First-principles data

We ran DFT-PBEsol on SrCr2C2 (space group I4/mmm) (+1% biaxial strain in the (001) plane, other dimensions held) and found that its N(E) within ~0.2 eV of E_F is 0.887 states/eV per atom, its maximum site-projected spin moment is 0.000 μB, its elastic strain energy is 2.233 meV atom⁻¹ and its ⟨σ_∥⟩ (tension positive) is 2.872 GPa.
When Ti4SiC2As (space group P-6m2) is calculated with DFT (LDA), the N(E) within ~0.2 eV of E_F is 0.444 states/eV per atom.
We ran DFT-PBEsol on the tantalum tungsten vanadium phosphide TaW2VP4 (space group C2, No. 5) and found that its N(E) within ~0.2 eV of E_F is 0.465 states/eV per atom, its Hill-averaged shear modulus G_H is 143.3 GPa, its E_VRH is 355.8 GPa, its Voigt-Reuss-Hill Poisson ratio ν_VRH is 0.241, its polycrystalline longitudinal elastic wave velocity v_l is 6.312 km s⁻¹ and its v_t (polycrystal) is 3.686 km s⁻¹.
We ran SCAN+rVV10 on the ruthenium platinum nickel germanide RuPtNi2Ge2 (space group P4mm, No. 99) and found that its N(E) within ~0.2 eV of E_F is 0.754 states/eV per atom, its spin polarisation in the vicinity of the Fermi level is -51.18 % and its maximum site-projected spin moment is 0.856 μB.
We ran DFT-PBEsol on the strontium scandium copper oxide Sr2ScCuO6 (space group Fm-3m, No. 225) (in the Sr2ScAuO6 lattice) and found that its N(E) within ~0.2 eV of E_F is 0.687 states/eV per atom.
We ran DFT-r2SCAN on the uranium copper arsenide UCuAs2 (space group P4/nmm, No. 129) and found that its N(E) within ~0.2 eV of E_F is 0.687 states/eV per atom, its spin polarisation in the vicinity of the Fermi level is 79.62 % and its maximum site-projected spin moment is 2.245 μB.
We ran BLYP on the (100) surface of Co3Si (space group I4/mmm) (5.3 Å film) and found that its N(E) within ~0.2 eV of E_F is 1.377 states/eV per atom, its spin polarisation in the vicinity of the Fermi level is -66.35 % and its maximum site-projected spin moment is 1.679 μB.
We ran mBEEF on Sr3PtIn3Sn2 (space group P-62m) (-1% uniaxial strain along [0001]) and found that its N(E) within ~0.2 eV of E_F is 0.368 states/eV per atom.
We ran WC on intermetallic MgPt2Al (space group P4/mmm, No. 123) and found that its N(E) within ~0.2 eV of E_F is 0.294 states/eV per atom and its mean Fermi velocity ⟨v_F⟩ is 7.098 10⁵ m/s.
When TiNi2In (space group P4/mmm) is calculated with DFT-r2SCAN, the N(E) within ~0.2 eV of E_F is 0.554 states/eV per atom and the mean Fermi velocity ⟨v_F⟩ is 3.535 10⁵ m/s.
We ran DFT-HSE06 on the lanthanum gold silicide LaAu6Si2 (space group P4/mmm, No. 123) ((001) in-plane biaxial strain of +1.6%) and found that its N(E) within ~0.2 eV of E_F is 0.334 states/eV per atom and its ⟨σ_∥⟩ (tension positive) is 0.797 GPa.
When the (010) facet of scandium titanium ruthenium silicide Sc2TiRu3Si3 (space group Amm2, No. 38) (slab thickness = 17.4 Å) is calculated with vdW-DF3-opt2, the N(E) within ~0.2 eV of E_F is 0.548 states/eV per atom.
When PdRu6 (space group R-3m) is calculated with DFT-HSE06, the N(E) within ~0.2 eV of E_F is 0.848 states/eV per atom.
We ran mBEEF on intermetallic Ni3Al2 (space group P4/mbm, No. 127) (pressurized to 6 GPa) and found that its N(E) within ~0.2 eV of E_F is 0.500 states/eV per atom.
We ran optB86b-vdW on SnNi2Ba2SbGe4 (space group Amm2, No. 38) (in the Ba2Pt2SnSbGe4 lattice) and found that its N(E) within ~0.2 eV of E_F is 0.400 states/eV per atom.
When the platinum indium silicide PtInSi (space group P4/nmm, No. 129) is calculated with rSCAN, the N(E) within ~0.2 eV of E_F is 0.297 states/eV per atom.
We ran DFT-HSE06 on the cobalt chromium nitride CoCrN2 (space group P6_3mc, No. 186) (remark: doubtful: a missing or small moment may come from starting with too little spin, or none) and found that its N(E) within ~0.2 eV of E_F is 0.253 states/eV per atom.
We ran DFT (LDA) on the (110) surface of NiCuAl (space group I4mm) (6.2 Å film) and found that its N(E) within ~0.2 eV of E_F is 0.427 states/eV per atom.
We ran HSEsol on WNbSSe3 (space group P3m1, No. 156) ((0001) biaxial strain, ε_∥ = +1.6%, ε_⊥ = 0) and found that its N(E) within ~0.2 eV of E_F is 0.414 states/eV per atom.
We ran DFT-r2SCAN on intermetallic In7Sn2 (space group P-31m, No. 162) and found that its N(E) within ~0.2 eV of E_F is 0.535 states/eV per atom.
When intermetallic Mo3Pt3Co2 (space group Pmm2, No. 25) is calculated with optPBE-vdW, the N(E) within ~0.2 eV of E_F is 0.994 states/eV per atom, the spin polarisation in the vicinity of the Fermi level is -19.23 % and the maximum site-projected spin moment is 1.370 μB.
We ran rev-vdW-DF2 on Co2Sn3Pb (space group Fmm2) (at 2 GPa) and found that its N(E) within ~0.2 eV of E_F is 0.551 states/eV per atom.
We ran DFT (LDA) on 1T-TaS2 and found that its N(E) within ~0.2 eV of E_F is 0.452 states/eV per atom and its mean Fermi velocity ⟨v_F⟩ is 5.758 10⁵ m/s.
We ran MS0 on the strontium iron selenide SrFe2Se6 (space group P-31m, No. 162) and found that its N(E) within ~0.2 eV of E_F is 0.362 states/eV per atom, its spin polarisation in the vicinity of the Fermi level is -28.40 % and its maximum site-projected spin moment is 1.991 μB.